Simulation summary

- Pb2Ga2Te5 in P-3m1: rev-vdW-DF2 (remark: doubtful: it relaxed to a cell whose proportions differ from the given one's by over 8%) unit-cell volume (Z = 1) 269.1 Å³, volume per atom 29.90 Å³
- In₃Ga₂B₂P₇ in No. 160: PBEsol cell volume (hexagonal axes) 829.5 Å³, number of formula units Z 3
- H₂AlCl₅ in No. 1: HSE06+D3 unit cell volume (8 atoms) 205.1 Å³
- Cd₂BeZnS₂Se₂ in No. 6: MACE-MPA-0 (machine-learned potential) cell volume V (Z = 1) 185.5 Å³
- TiNbSnC in No. 186: LDA unit cell volume (Z = 2) 118.0 Å³, volume per atom 14.75 Å³
- Cd4SbAsI2 in I-4: PBEsol cell volume (16 atoms) 556.5 Å³, volume per atom 34.78 Å³
- DySb3S6 in P21/m: r2SCAN+rVV10 unit cell volume (Z = 2) 486.6 Å³
- Pt₃Au in No. 187: r²SCAN volume of the conventional unit cell 63.41 Å³, number of atoms in the cell 4
- Ag₂YAuCl₆ in No. 225: SevenNet-0 (machine-learned potential) unit cell volume 1167 Å³, number of formula units Z 4, volume per atom 29.18 Å³
- TaMo₂ in No. 63: EAM (force field) unit cell volume 195.9 Å³, number of atoms in the cell 12, volume per atom 16.32 Å³
- CsMgAuSe2 in Cccm: r²SCAN volume of the conventional unit cell 611.8 Å³, number of atoms in the cell 20
- Mg₃MoN₄ in No. 12: SevenNet-l3i5+D3(BJ) (machine-learned potential) cell volume (Z = 4) 383.9 Å³